Computed values

Q: What does DFT-r2SCAN give for S substituting for Cl (1-fold site) in H4Pb2CuO4Cl2 (P4mm) (1 in 4)?
A: The ΔE_sub is 2.5 eV.

Task: estimate the DFT-r2SCAN result for HfV2Fe9 (R-3m).
Answer: V NQCC (absolute value) 1.47 MHz and highest-frequency V NQR line 0.314 MHz

Q: What does DFT-PBEsol give for Hf2NbGe(110) (P4/mmm) (7.4 Å film)?
A: The surface energy γ is 1.9 J/m².

Task: estimate the HISS result for CaAg2 (Imma).
Answer: min. optical phonon freq. at Γ (imag. as negative) 54.39 1/cm

Q: What does DFT-PBEsol give for Rb3Na6Sb2AsO12 (I222)?
A: The excess enthalpy over a mechanical mixture of I-42m RbNa2SbO4 and I-42m RbNa2AsO4 is 3.018 meV atom⁻¹.

Q: What does r²SCAN+SOC give for conduction-band electrons in Rb3BAs2 (C2/c)?
A: The (S²σ/τ)_max at T = 300 K is 11 ×10¹⁰ W/(m K² s), the (S²σ/τ)_max at T = 600 K is 28 ×10¹⁰ W/(m K² s) and the (S²σ/τ)_max at T = 900 K is 38 ×10¹⁰ W/(m K² s).

Task: estimate the DFT-HSE06 result for a vacancy on the silicon sublattice in larnite (C2S) (remark: further charges may be stable).
Answer: (-2/-4) charge transition level above the VBM 3.28 eV and (-2/-4) charge transition level below the CBM 3.36 eV

Task: estimate the DFT-r2SCAN result for a-HfSiZrOxNy (Hf:Si:Zr = 73:21:6, O:N = 76:24) (remark: a learned potential made the glass).
Answer: εs 17.967

Task: estimate the DFT-r2SCAN result for Nb5N6(11-22) (P63/mcm).
Answer: WF 4.0 eV

Task: estimate the DFT-r2SCAN result for C on N's site next to a vacancy of Al in wurtzite AlN (P63mc) (remark: C_N–v_Al(-4) may not be converged; C_N–v_Al can rearrange into a lower defect).
Answer: (-3/-4) charge transition level above the VBM 4.20 eV

Task: estimate the r²SCAN+rVV10 result for AlInP2 (112) [P-4m2] [zincblende (110)] covered by ZrRu (110) [Pm-3m] (remark: this method failed a lab check: work of separation).
Answer: interface separation energy 2.85 J/m²

Q: What does SG4 give for Cd3Mg2S4Se (R3m)?
A: The orientationally averaged effective hole mass (harmonic average) is 0.399 m0.

Task: estimate the MACE-MPA-0 (machine-learned potential) result for Y12AlSn3 (P4/mmm).
Answer: shear modulus (VRH average) 28.75 GPa, E_VRH 70.65 GPa, stiffness matrix element C11 68.96 GPa, stiffness matrix element C12 31.61 GPa, stiffness matrix element C13 30.75 GPa and stiffness matrix element C33 66.87 GPa

Q: What does r²SCAN+rVV10 give for CsAuTe (Pmma)?
A: The net magnetization is 0.0 μ_B/atom.

Task: estimate the r²SCAN+rVV10 result for Cs2CeAc2S6 (C2/m).
Answer: ΔHf -2.1 eV/atom

Task: estimate the r²SCAN with HSE06 band edges result for ZrW2/AlGaN2 (10-10) (remark: this method failed its lab check).
Answer: n-type Schottky barrier 1.51 eV and p-type Schottky barrier 2.67 eV